Compound, Symmetry, Functional, Remark, Result
TeS, P2_12_12_1, r²SCAN+rVV10 and r²SCAN, signs depend on the cell's orientation, piezoelectric stress constant (e14) 0.12 C m⁻²; piezoelectric stress constant (e25) -0.07 C m⁻²; piezoelectric stress constant (e36) -0.09 C m⁻²
Sb6O5F8, P1, r²SCAN+rVV10 and r²SCAN, signs depend on the cell's orientation, piezoelectric stress constant (e21) 0.00 C m⁻²; piezoelectric stress constant (e22) -0.26 C m⁻²; piezoelectric stress constant (e23) -0.10 C m⁻²; piezoelectric stress constant (e24) -0.24 C m⁻²; piezoelectric stress constant (e25) -0.08 C m⁻²; piezoelectric stress constant (e26) -0.20 C m⁻²